First-principles data

Crystal	Symmetry	Theory	Result
lutetium oxide bromide	#166	r²SCAN+rVV10	electrons per atom (filled shells, Lu 5d) 1.3; band centre from the valence band top (filled shells, Lu 5d) -2.83 eV; electrons per atom (filled shells, Lu 4f) 14; band centre from the valence band top (filled shells, Lu 4f) -2.53 eV; electrons per atom (filled shells, O 2p) 4.9; band centre from the valence band top (filled shells, O 2p) -2.74 eV
Ba4RuIr2O10	#36	r²SCAN	electrons per atom (filled shells, O 2p) 5.0; band centre from the valence band top (filled shells, O 2p) -3.89 eV
SrCu6Sn2	#123	r²SCAN	electrons per atom (filled shells, Cu 3d) 9.8; band centre from the Fermi level (filled shells, Cu 3d) -2.97 eV; electrons per atom (filled shells, Sn 5s) 1.6; band centre from the Fermi level (filled shells, Sn 5s) -7.70 eV; electrons per atom (filled shells, Sn 5p) 3.5; band centre from the Fermi level (filled shells, Sn 5p) -2.78 eV
VMoCo6	#123	r²SCAN	electrons per atom (filled shells, V 3d) 3.9; band centre from the Fermi level (filled shells, V 3d) -2.77 eV; electrons per atom (filled shells, Mo 4d) 5.3; band centre from the Fermi level (filled shells, Mo 4d) -3.77 eV; electrons per atom (filled shells, Co 3d) 7.9; band centre from the Fermi level (filled shells, Co 3d) -2.17 eV
TmAsSe	#62	r²SCAN	electrons per atom (filled shells, Tm 5d) 2.0; electrons per atom (filled shells, As 4s) 1.7; band centre from the Fermi level (filled shells, As 4s) -10.90 eV; electrons per atom (filled shells, As 4p) 3.4; electrons per atom (filled shells, Se 4p) 4.6; band centre from the Fermi level (filled shells, Se 4p) -2.89 eV
Mg5Pd2Zn5	Immm	r²SCAN	electrons per atom (filled shells, Pd 4d) 9.6; band centre from the Fermi level (filled shells, Pd 4d) -3.42 eV; electrons per atom (filled shells, Zn 3d) 10; band centre from the Fermi level (filled shells, Zn 3d) -7.52 eV
NiIr2F9	#150	r²SCAN+U	electrons per atom (filled shells, Ni 3d) 8.1; band centre from the Fermi level (filled shells, Ni 3d) -3.81 eV; electrons per atom (filled shells, Ir 5d) 6.7; band centre from the Fermi level (filled shells, Ir 5d) -2.73 eV; electrons per atom (filled shells, F 2p) 5.6; band centre from the Fermi level (filled shells, F 2p) -5.32 eV
Cs2AgGaCl6	#225	r²SCAN+rVV10	electrons per atom (filled shells, Cs 5p) 6.0; band centre from the valence band top (filled shells, Cs 5p) -6.47 eV; electrons per atom (filled shells, Ag 4d) 9.9; band centre from the valence band top (filled shells, Ag 4d) -1.88 eV; electrons per atom (filled shells, Ga 4s) 0.9; band centre from the valence band top (filled shells, Ga 4s) -7.74 eV
Sr3AsP2	#189	r²SCAN+rVV10	electrons per atom (filled shells, As 4s) 1.7; band centre from the valence band top (filled shells, As 4s) -10.11 eV; electrons per atom (filled shells, As 4p) 4.4; band centre from the valence band top (filled shells, As 4p) -1.99 eV; electrons per atom (filled shells, P 3p) 4.5; band centre from the valence band top (filled shells, P 3p) -2.09 eV
C15H10ClFO2S	#2	r²SCAN+rVV10	electrons per atom (filled shells, S 3p) 2.8; band centre from the valence band top (filled shells, S 3p) -5.33 eV; electrons per atom (filled shells, Cl 3p) 5.0; band centre from the valence band top (filled shells, Cl 3p) -3.48 eV; electrons per atom (filled shells, F 2p) 5.3; band centre from the valence band top (filled shells, F 2p) -6.13 eV
NaMnVO4	Pnma	r²SCAN+U	electrons per atom (filled shells, Mn 3d) 5.1; band centre from the valence band top (filled shells, Mn 3d) -2.45 eV; electrons per atom (filled shells, V 3d) 3.0; band centre from the valence band top (filled shells, V 3d) -4.36 eV; electrons per atom (filled shells, O 2p) 5.0; band centre from the valence band top (filled shells, O 2p) -3.49 eV
La2AgZn	#225	r²SCAN	electrons per atom (filled shells, Zn 3d) 9.9; band centre from the Fermi level (filled shells, Zn 3d) -7.17 eV
V3W3B8	#25	r²SCAN	electrons per atom (filled shells, V 3d) 3.9; band centre from the Fermi level (filled shells, V 3d) -3.08 eV; electrons per atom (filled shells, W 5d) 4.9; band centre from the Fermi level (filled shells, W 5d) -4.34 eV; electrons per atom (filled shells, B 2p) 2.6; band centre from the Fermi level (filled shells, B 2p) -6.06 eV
VMn2As4	#12	r²SCAN	electrons per atom (filled shells, V 3d) 3.9; band centre from the Fermi level (filled shells, V 3d) -1.93 eV; electrons per atom (filled shells, Mn 3d) 5.7; band centre from the Fermi level (filled shells, Mn 3d) -2.94 eV; electrons per atom (filled shells, As 4s) 1.7; band centre from the Fermi level (filled shells, As 4s) -11.10 eV
Ti2Te	#58	r²SCAN	electrons per atom (filled shells, Ti 3d) 3.1; band centre from the Fermi level (filled shells, Ti 3d) -1.57 eV; electrons per atom (filled shells, Te 5s) 1.7; band centre from the Fermi level (filled shells, Te 5s) -13.18 eV; electrons per atom (filled shells, Te 5p) 4.4; band centre from the Fermi level (filled shells, Te 5p) -5.03 eV
YbGa5	#139	r²SCAN	electrons per atom (filled shells, Ga 4p) 2.1; band centre from the Fermi level (filled shells, Ga 4p) -3.95 eV
RhCuGa6	#65	r²SCAN	electrons per atom (filled shells, Ga 4p) 2.0; band centre from the Fermi level (filled shells, Ga 4p) -3.76 eV
La2ZnAl	#25	r²SCAN	electrons per atom (filled shells, Al 3p) 2.2; band centre from the Fermi level (filled shells, Al 3p) -1.50 eV
C2H6AlCl3Se	#57	r²SCAN+rVV10	electrons per atom (filled shells, Cl 3p) 5.5; band centre from the valence band top (filled shells, Cl 3p) -1.64 eV
CeAgPb	P63mc	r²SCAN	electrons per atom (filled shells, Ce 5d) 2.1; band centre from the Fermi level (filled shells, Ce 5d) -2.18 eV; electrons per atom (filled shells, Ce 4f) 1.2; band centre from the Fermi level (filled shells, Ce 4f) -0.67 eV; electrons per atom (filled shells, Ag 4d) 9.7; band centre from the Fermi level (filled shells, Ag 4d) -5.14 eV
La4CuN2	#63	r²SCAN	electrons per atom (filled shells, N 2p) 3.9; band centre from the Fermi level (filled shells, N 2p) -2.82 eV
ScCu3	Pm-3n	r²SCAN	electrons per atom (filled shells, Sc 3d) 2.2; band centre from the Fermi level (filled shells, Sc 3d) -2.64 eV; electrons per atom (filled shells, Cu 3d) 9.7; band centre from the Fermi level (filled shells, Cu 3d) -3.53 eV
BaAu2BiP	#11	r²SCAN+rVV10	electrons per atom (filled shells, Ba 5p) 6.0; band centre from the Fermi level (filled shells, Ba 5p) -13.82 eV; electrons per atom (filled shells, Au 5d) 9.7; band centre from the Fermi level (filled shells, Au 5d) -4.83 eV; electrons per atom (filled shells, Bi 6s) 1.9; band centre from the Fermi level (filled shells, Bi 6s) -10.91 eV
Y2AlGe3	#62	r²SCAN	electrons per atom (filled shells, Y 4d) 2.1; band centre from the Fermi level (filled shells, Y 4d) -2.78 eV; electrons per atom (filled shells, Al 3p) 2.0; band centre from the Fermi level (filled shells, Al 3p) -4.80 eV; electrons per atom (filled shells, Ge 4s) 1.3; band centre from the Fermi level (filled shells, Ge 4s) -8.94 eV